Calculated properties

Task: estimate the r²SCAN+rVV10 result for AuBi$_2$ (Pa$\bar{3}$).
Answer: energy above hull 0.0 meV/atom, cohesive energy 2.97 eV/atom, states at Fermi level 0.47 per eV per atom, unenhanced Sommerfeld coefficient 3.30 mJ/(mol K²) and density 12.25 g/cm³

Task: estimate the PBEsol result for rock-salt zirconium carbide (ZrC).
Answer: mean linear thermal expansion coefficient at 300 K 5.445 10⁻⁶/K, mean Grüneisen parameter at 300 K 1.580, heat capacity at constant pressure at 300 K 37.88 J/(mol K) and entropy at 298.15 K 32.66 J/(mol K)
In experiments on it, the linear thermal expansion coefficient is 6.66 10⁻⁶/K (ceramic, 298 to 1073 K, hot-pressed or sintered), the heat capacity is 38 J/(mol K) and the standard entropy is 7.96 cal/(mol K) (single crystal, 298.15 K).

Q: What does r²SCAN give for AgCu$_3$F$_6$ (C2/m)?
A: The isochoric heat capacity (50 K) is 66 J/(mol K), the isochoric heat capacity (100 K) is 136 J/(mol K), the isochoric heat capacity (200 K) is 201 J/(mol K), the isochoric heat capacity (298 K) is 224 J/(mol K), the isochoric heat capacity (600 K) is 243 J/(mol K) and the isochoric heat capacity (1000 K) is 247 J/(mol K).

Task: estimate the PBEsol+DMFT result for Nb$_3$Ag (Pm$\bar{3}$n).
Answer: electronic heat capacity coefficient γ 22.424 mJ/(mol K²)

Task: estimate the r²SCAN result for YScTa2Ge2 (P4mm).
Answer: energy above hull 27 meV/atom, cohesive energy 5.97 eV/atom, states at Fermi level 0.36 per eV per atom, unenhanced Sommerfeld coefficient 5.04 mJ/(mol K²), density 8.84 g/cm³ and formation energy with spin-orbit coupling -0.669 eV/atom

Task: estimate the r²SCAN result for TaNb$_5$Ru$_6$ (Immm).
Answer: energy above hull 0.0 meV/atom, cohesive energy 6.83 eV/atom, states at Fermi level 0.62 per eV per atom, unenhanced Sommerfeld coefficient 17.6 mJ/(mol K²), density 10.98 g/cm³ and formation energy with spin-orbit coupling -0.337 eV/atom

Q: What does r²SCAN give for MgRh$_5$Ga$_4$ (P4/mmm)?
A: The energy above hull is 34 meV/atom, the cohesive energy is 4.77 eV/atom, the states at Fermi level is 0.19 per eV per atom, the unenhanced Sommerfeld coefficient is 4.4 mJ/(mol K²) and the density is 9.88 g/cm³.

Task: estimate the r²SCAN result for ScHf$_2$InC (P4/mmm).
Answer: energy above hull 62 meV/atom, cohesive energy 6.00 eV/atom, states at Fermi level 0.43 per eV per atom, unenhanced Sommerfeld coefficient 5.05 mJ/(mol K²), density 9.59 g/cm³ and formation energy with spin-orbit coupling -0.648 eV/atom

Q: What does r²SCAN give for Sc$_2$AgAl$_2$ (C2/m)?
A: The energy above hull is 60 meV/atom, the cohesive energy is 4.00 eV/atom, the states at Fermi level is 0.61 per eV per atom, the unenhanced Sommerfeld coefficient is 7.15 mJ/(mol K²) and the density is 4.24 g/cm³.

Task: estimate the r²SCAN result for Sc3PdO (Cmcm).
Answer: energy above hull 44 meV/atom, cohesive energy 5.47 eV/atom, states at Fermi level 0.77 per eV per atom, unenhanced Sommerfeld coefficient 9.05 mJ/(mol K²) and density 5.17 g/cm³

Task: estimate the PBEsol+DMFT result for Sc$_2$TaFe (Imm2).
Answer: electronic heat capacity coefficient γ 7.208 mJ/(mol K²)

Q: What does r²SCAN+rVV10 give for Rb4Ce3InS8 (R-3m)?
A: The energy above hull is 50 meV/atom, the cohesive energy is 4.57 eV/atom, the states at Fermi level is 0.31 per eV per atom, the unenhanced Sommerfeld coefficient is 11.7 mJ/(mol K²) and the density is 4.12 g/cm³.

Task: estimate the PET-MAD, harmonic, at constant volume, on a structure that the potential relaxed and DFT didn't result for Ga$_2$N (C222$_1$).
Answer: harmonic heat capacity at 298 K by a learned potential 59.1 J/(mol K)

Task: estimate the r²SCAN result for Ta$_2$NiAl$_3$ (R$\bar{3}$m).
Answer: energy above hull 11 meV/atom, cohesive energy 5.74 eV/atom, states at Fermi level 0.47 per eV per atom, unenhanced Sommerfeld coefficient 6.60 mJ/(mol K²), density 9.50 g/cm³ and formation energy with spin-orbit coupling -0.522 eV/atom

Q: What does r²SCAN give for HfZrNiP (P21/m)?
A: The energy above hull is 0.0 meV/atom, the cohesive energy is 6.10 eV/atom, the states at Fermi level is 0.46 per eV per atom, the unenhanced Sommerfeld coefficient is 4.36 mJ/(mol K²), the density is 9.10 g/cm³ and the formation energy with spin-orbit coupling is -1.076 eV/atom.

Q: What does PET-MAD, harmonic, on a structure that the potential relaxed and DFT didn't give for RhAu$_3$Sb$_2$ (P2$_1$/c)?
A: The ratio of the lowest phonon gap's upper edge to its lower (1 if there is no gap) by a learned potential is 1, the zero-point energy by a learned potential is 20.8 meV per atom and the vibrational entropy at 298 K by a learned potential is 266.4 J/(mol K).